Simulation summary

Within r2SCAN meta-GGA, Sr3U4N9 (R3) is found to have an E above hull of 53 meV per atom, a cohesive energy of the solid of 5.85 eV/atom, a density of 8.46 g/cm^3 and a spin-orbit-corrected formation energy per atom of -1.496 eV/atom. RbCrReO6 (C2) was studied in r²SCAN+U, where its E above hull equals 180 meV per atom, its density equals 4.96 g/cm^3 and its spin-orbit-corrected formation energy per atom equals -1.938 eV/atom. Within r²SCAN+rVV10, KNdSiSe4 (P21) (remark: 4f levels left out) is found to have an E above hull of 0.0 meV per atom and a density of 4.43 g/cm^3. Eu2Mg(BO3)2 (C2/m) was studied in r2SCAN meta-GGA, where its E above hull equals 0.0 meV per atom, its cohesive energy of the solid equals 6.23 eV/atom and its density equals 5.98 g/cm^3. C2H4F2O6Pb2S2 (C2/c) was studied in r²SCAN+rVV10, where its E above hull equals 96 meV per atom, its cohesive energy of the solid equals 4.35 eV/atom, its density equals 4.98 g/cm^3 and its spin-orbit-corrected formation energy per atom equals -1.198 eV/atom. RbLi2(NH2)3 (Cmcm) was studied in r²SCAN+rVV10, where its E above hull equals 10 meV per atom, its cohesive energy of the solid equals 3.25 eV/atom and its density equals 2.04 g/cm^3. InGa3As4 (P-43m) was studied in r²SCAN+rVV10, where its E above hull equals 20 meV per atom, its cohesive energy of the solid equals 3.40 eV/atom and its density equals 5.43 g/cm^3. RbCuCl3 (rubidium copper trichloride) (Pbcn) was studied in r²SCAN+rVV10, where its E above hull equals 16 meV per atom, its cohesive energy of the solid equals 3.22 eV/atom and its density equals 3.44 g/cm^3. C12H16N2O6S2 (P21/c) was studied in r²SCAN+rVV10, where its E above hull equals 160 meV per atom, its cohesive energy of the solid equals 4.70 eV/atom and its density equals 1.56 g/cm^3. Within r²SCAN+rVV10, K2AuCl4 (P4/mmm) is found to have an E above hull of 29 meV per atom, a cohesive energy of the solid of 3.07 eV/atom, a density of 3.43 g/cm^3 and a spin-orbit-corrected formation energy per atom of -1.507 eV/atom. Within r²SCAN+rVV10, Cs6Au2I3Br (C2/m) is found to have an E above hull of 69 meV per atom, a cohesive energy of the solid of 2.79 eV/atom, a density of 4.48 g/cm^3 and a spin-orbit-corrected formation energy per atom of -1.254 eV/atom. CsCrVI6 (P312) was studied in r²SCAN+U+rVV10, where its E above hull equals 66 meV per atom, its density equals 4.27 g/cm^3 and its spin-orbit-corrected formation energy per atom equals -0.844 eV/atom. C26H6F10N2 (P-1) was studied in r²SCAN+rVV10, where its E above hull equals 418 meV per atom, its cohesive energy of the solid equals 5.58 eV/atom and its density equals 1.80 g/cm^3. Within r²SCAN+rVV10, NdYBr3 (C2/m) (remark: 4f levels left out) is found to have an E above hull of 0.0 meV per atom and a density of 5.09 g/cm^3. In the lab, Er(IO3)3 (phase not stated) shows a density of 5.95 g/cm³ (calculated X-ray density) and a formation enthalpy of -330 kcal/mol (298 K). Within r2SCAN meta-GGA, Er(IO3)3 (P21/c) (remark: 4f levels left out) is found to have an E above hull of 0.0 meV per atom, a density of 5.82 g/cm^3 and a spin-orbit-corrected formation energy per atom of -1.057 eV/atom. Within r²SCAN+rVV10, Cs2HgH2Br6 (C2/m) is found to have an E above hull of 48 meV per atom, a cohesive energy of the solid of 2.42 eV/atom, a density of 4.59 g/cm^3 and a spin-orbit-corrected formation energy per atom of -0.978 eV/atom.